First-principles data

* tetragonal Rb2MnICl3 in I4mm: r2SCAN+U+rVV10 fit to orders magnon bandwidth from energy mapping 10 meV, Weiss temperature θ from a fit to spin-configuration energies -104 K, magnon velocity from energy mapping 5.3 km s⁻¹